Computed values

ThNd₂S₅ (space group Pnma) | r2SCAN meta-GGA | unit-cell volume: 757.1 Å³ | number of atoms in the cell: 32
Al₃Y₂ (space group Fdd2) | r2SCAN meta-GGA | unit-cell volume: 902.0 Å³ | number of atoms in the cell: 40
Ag3AuC4N4S4 (space group Pm) | r2SCAN meta-GGA | unit-cell volume: 321.5 Å³ | number of formula units Z: 1
Al₃Cu₂ (space group I4/mmm) | GGA-PBEsol | unit-cell volume: 138.0 Å³ | number of formula units Z: 2
LuBa₂O₃Cl (space group P4/nmm) | r2SCAN meta-GGA | unit-cell volume (14 atoms): 278.2 Å³
GaCaN (space group P4₂/mmc) | r2SCAN+SOC | unit-cell volume: 100.6 Å³ | number of atoms in the cell: 6
Ru4Si3Ge (space group R3) | HSE06 hybrid DFT | unit-cell volume (hexagonal axes): 315.6 Å³ | number of atoms in the cell: 24
ordered LiBeP₀.₅As₀.₅ (space group P4mm) | GGA-PBEsol | unit-cell volume: 80.70 Å³ | number of atoms in the cell: 6